DFT results

Calculations on ruthenium carbide (RuC) (F-43m, No. 216) with DFT (r2SCAN) yield a magnetic moment of 0.00 μB/formula unit.
Calculations on Rh4NiCu5 (P3m1, No. 156) with DFT (r2SCAN) (remark: another spin order may be lower) yield a magnetic moment of 1.61 μB/formula unit.
Calculations on CsSn3Se6 (P-31m, No. 162) with r2SCAN+rVV10 yield a magnetic moment of 0.00 μB/formula unit.
With DFT (r2SCAN), we obtain for MgCrVF6 (Pmn21, No. 31) a magnetic moment of 0.00 μB/formula unit.
Calculations on Na2Cu2TeO6 (C2/m, No. 12) with r2SCAN+U yield a magnetic moment of 0.00 μB/formula unit.
With hybrid DFT (HSE06), we obtain for NaTcO(PO4) (C2/c, No. 15) a magnetic moment of 0.00 μB/formula unit.
With DFT (r2SCAN), we obtain for Rb2Na3CrO4 (Ibam, No. 72) (remark: another spin order may be lower) a magnetic moment of 3.0 μB/formula unit.
With DFT (r2SCAN), we obtain for Mo3B4 (Immm, No. 71) a magnetic moment of 0.00 μB/formula unit.
Calculations on Tl2Cu3O4 (Cmmm) with r2SCAN+rVV10 yield a magnetic moment of 0.00 μB/formula unit.
With DFT (r2SCAN), we obtain for Ni4GaSb3 (Pmm2, No. 25) a magnetic moment of 0.00 μB/formula unit.
Calculations on BaPbMnO4 (I4mm, No. 107) with ωB97X yield a magnetic moment of 0.00 μB/formula unit.
Calculations on CaPb2SnSe4 (P4/mmm, No. 123) with r2SCAN+rVV10 yield a magnetic moment of 0.00 μB/formula unit.
Calculations on LaRhCuZn (Pmma, No. 51) with r2SCAN+rVV10 yield a magnetic moment of 0.00 μB/formula unit.
With r2SCAN+rVV10, we obtain for cesium lithium lanthanum bromide (Cs2LiLaBr6) (R-3m, No. 166) a magnetic moment of 0.00 μB/formula unit.
Calculations on Eu2Pt2NiC6 (Cmmm) with PBE+U (remark: another spin order may be lower) yield a magnetic moment of 13.72 μB/formula unit.
With r2SCAN+U, we obtain for chromium orthovanadate (CrVO4) (P43, No. 78) a magnetic moment of 3.0 μB/formula unit.